{"formula": "NiPt2Zn", "sg": "P4/mmm", "xc": "r²SCAN", "G-modulus [GPa]": 78.4, "modulus of elasticity [GPa]": 210, "transverse contraction ratio": 0.34, "volumetric mass density [g/cc]": 15.7, "hydrostatic bulk modulus [GPa]": 213, "AU": 0.94}
{"formula": "YGaB2O6", "sg": "R-3, #148", "xc": "r²SCAN", "G-modulus [GPa]": 79, "modulus of elasticity [GPa]": 205}
{"formula": "Nd2MgNiO6", "sg": "P21/c", "xc": "r2SCAN+U", "G-modulus [GPa]": 90, "modulus of elasticity [GPa]": 228}
{"formula": "Al4Ga2Ca", "sg": "P4_2/mnm, #136", "xc": "r²SCAN", "G-modulus [GPa]": 39.8, "modulus of elasticity [GPa]": 100, "transverse contraction ratio": 0.26, "volumetric mass density [g/cc]": 3.64, "hydrostatic bulk modulus [GPa]": 69.5, "AU": 0.08}
{"formula": "Hf2GeSb", "sg": "P63/mmc", "xc": "r²SCAN", "G-modulus [GPa]": 65.5, "modulus of elasticity [GPa]": 165, "transverse contraction ratio": 0.26, "volumetric mass density [g/cc]": 10.4, "hydrostatic bulk modulus [GPa]": 114, "AU": 0.97}
{"formula": "Al2GaN3", "sg": "Cmc2_1, #36", "xc": "r²SCAN", "G-modulus [GPa]": 126, "modulus of elasticity [GPa]": 314}
{"formula": "Ti4AgIn5", "sg": "P4/mmm", "xc": "r²SCAN", "G-modulus [GPa]": 50.9, "modulus of elasticity [GPa]": 128, "transverse contraction ratio": 0.26, "volumetric mass density [g/cc]": 7.54, "hydrostatic bulk modulus [GPa]": 89.6, "AU": 0.42}
{"formula": "Zn2Ni3Nb", "sg": "P4/mmm, #123", "xc": "r²SCAN", "G-modulus [GPa]": 73.6, "modulus of elasticity [GPa]": 195, "transverse contraction ratio": 0.32, "volumetric mass density [g/cc]": 8.94, "hydrostatic bulk modulus [GPa]": 182, "AU": 1.5}